First-principles data

compound	symmetry	theory	net moment [μB/formula unit]
tetragonal Th$_{2}$AuSb$_{3}$	P$\bar{4}$m2	DFT-r2SCAN	0.00